Computed values

intermetallic Zr₄Ti₂TaBi in No. 38 by HSE12s -> theoretical bandgap 0.00 eV
Sr₂PdInO₆ (strontium palladium indium oxide) in No. 14 by r2SCAN meta-GGA -> theoretical bandgap 0.00 eV
SrGeF6 in Fm-3m by HSE06 hybrid DFT -> theoretical bandgap 8.69 eV
BiHfNbO6 in P42nm by HSE06 hybrid DFT -> theoretical bandgap 3.47 eV
BMoO₆Y in No. 4 by r2SCAN meta-GGA -> theoretical bandgap 3.70 eV
PbO₂ (lead oxide) in No. 62 by r2SCAN+D3(BJ) -> theoretical bandgap 0.00 eV [expt.: PbO2 (β, P42/mnm): optical gap = 1.7 eV]
pyrite-type OsTe₂, on the HSE06 structure by DD-r2SCANH (remark: without spin–orbit coupling, which may invert its bands) -> theoretical bandgap 0.39 eV
TlCuZrSe₃ (thallium copper zirconium selenide) in No. 63, (110) surface plane, 7.4 Å film by HISS+SOC -> theoretical bandgap 2.28 eV